DFT results

L12 Ni3Ge in Pm-3m | PBE | volume of the conventional unit cell 45.75 Å³ | number of formula units Z 1 | volume per atom 11.44 Å³
CaCu2Si2 in #139 | PBEsol | cell volume V 157.3 Å³ | number of formula units Z 2